First-principles data

Ba2ZnO3 [Immm] by PET-OMat-S (machine-learned potential) → unit cell volume (Z = 2) 219.7 Å³
tetragonal AuIn [No. 123] by PET-OMAD-S (machine-learned potential) → conventional cell volume 39.87 Å³, number of formula units Z 1, volume per atom 19.94 Å³
tetragonal GST124 [No. 119] by LDA → unit cell volume (Z = 2) 422.7 Å³
monoclinic ScIn7N8 [No. 12] by GFN1-xTB (tight binding) → cell volume 368.1 Å³, number of atoms in the cell 32
orthorhombic In4Ga2P3As3 [No. 25] by PET-MAD-S 1.6 (machine-learned potential) → cell volume V (Z = 1) 301.3 Å³
tetragonal SrTi2Bi2O [No. 123] by PBEsol → unit-cell volume (Z = 1) 134.0 Å³
rock-salt cadmium oxide by PBEsol → cell volume V (Z = 4) 102.9 Å³
MgPo [F-43m] by LDA → unit cell volume (Z = 4) 287.4 Å³